1. tetragonal Al2CrS4 [I-4], at 600 K: DFT (r2SCAN) grain-interior phonon thermal conductivity parallel to a at 100 nm grain size 2.3 W/m-K, κ_L ∥ b (within one 100 nm grain) 2.3 W/m-K, single-grain lattice thermal conductivity κ_l (c axis, 100 nm grain) 2.1 W/m-K
2. rhombohedral ZnMnCr2O6 [R3], at 600 K: r2SCAN+U grain-interior phonon thermal conductivity parallel to a at 100 nm grain size 4.3 W/m-K, κ_L ∥ b (within one 100 nm grain) 4.3 W/m-K, single-grain lattice thermal conductivity κ_l (c axis, 100 nm grain) 3.8 W/m-K
3. monoclinic FeRuO4 [P2_1/c], at 600 K: r2SCAN+U grain-interior phonon thermal conductivity parallel to a at 100 nm grain size 5.3 W/m-K, κ_L ∥ b (within one 100 nm grain) 5.3 W/m-K, single-grain lattice thermal conductivity κ_l (c axis, 100 nm grain) 5.8 W/m-K
4. tetragonal Sr2CaBiN [P4/mmm], at 300 K: r2SCAN+rVV10 grain-interior phonon thermal conductivity parallel to a at 100 nm grain size 2.6 W/m-K, κ_L ∥ b (within one 100 nm grain) 2.6 W/m-K, single-grain lattice thermal conductivity κ_l (c axis, 100 nm grain) 3.1 W/m-K
5. trigonal MgZnO2 [P3m1], at 300 K: DFT (r2SCAN) grain-interior phonon thermal conductivity parallel to a at 100 nm grain size 8.8 W/m-K, κ_L ∥ b (within one 100 nm grain) 8.8 W/m-K, single-grain lattice thermal conductivity κ_l (c axis, 100 nm grain) 4.9 W/m-K
6. Ba3Zn2P4 [C2/m], at 600 K: r2SCAN+rVV10 grain-interior phonon thermal conductivity parallel to a at 100 nm grain size 0.86 W/m-K, κ_L ∥ b (within one 100 nm grain) 1.1 W/m-K, single-grain lattice thermal conductivity κ_l (c axis, 100 nm grain) 0.79 W/m-K
7. beta-tin tetraborate, at 600 K: DFT (r2SCAN) grain-interior phonon thermal conductivity parallel to a at 100 nm grain size 2.7 W/m-K, κ_L ∥ b (within one 100 nm grain) 4.3 W/m-K, single-grain lattice thermal conductivity κ_l (c axis, 100 nm grain) 4.2 W/m-K
8. Sr6YAl(BO3)6 [R-3], at 600 K: DFT (r2SCAN) grain-interior phonon thermal conductivity parallel to a at 100 nm grain size 1.3 W/m-K, κ_L ∥ b (within one 100 nm grain) 1.3 W/m-K, single-grain lattice thermal conductivity κ_l (c axis, 100 nm grain) 1.4 W/m-K
9. monoclinic Sm2Ta2O7Cl2 [C2/m], at 300 K: DFT (r2SCAN) grain-interior phonon thermal conductivity parallel to a at 100 nm grain size 2.8 W/m-K, κ_L ∥ b (within one 100 nm grain) 7.3 W/m-K, single-grain lattice thermal conductivity κ_l (c axis, 100 nm grain) 2.9 W/m-K
10. BiNiIrO6 [P42nm], at 300 K: r2SCAN+U grain-interior phonon thermal conductivity parallel to a at 100 nm grain size 6.7 W/m-K, κ_L ∥ b (within one 100 nm grain) 6.7 W/m-K, single-grain lattice thermal conductivity κ_l (c axis, 100 nm grain) 6.0 W/m-K